Task: estimate the r2SCAN+rVV10 with HSE06 band edges result for Al vacancy in AgAlTe2 in I-42d.
Answer: no. of unpaired electrons for defect charge 0 1, no. of unpaired electrons for defect charge -1 2, no. of unpaired electrons for defect charge -2 1 and no. of unpaired electrons for defect charge -3 0.00

Task: estimate the r2SCAN with HSE06 band edges result for a vacancy on the C sublattice in Ho2Si4CN6 in P2_1/c (remark: further charges may be stable).
Answer: no. of unpaired electrons for defect charge +4 0.00, no. of unpaired electrons for defect charge +2 0.00, no. of unpaired electrons for defect charge +1 1, no. of unpaired electrons for defect charge 0 0.00, no. of unpaired electrons for defect charge -1 1 and no. of unpaired electrons for defect charge -2 0.00

Task: estimate the r2SCAN with HSE06 band edges result for Si-site P in Ca3Al3NbSi2O14 in P321.
Answer: no. of unpaired electrons for defect charge +1 0.00, no. of unpaired electrons for defect charge 0 1 and no. of unpaired electrons for defect charge -1 0.00

Q: What does r2SCAN with HSE06 band edges give for Zn on Sr's site in SrZn2(AsO4)2 in P21/c?
A: The no. of unpaired electrons for defect charge +1 is 1 and the no. of unpaired electrons for defect charge 0 is 0.00.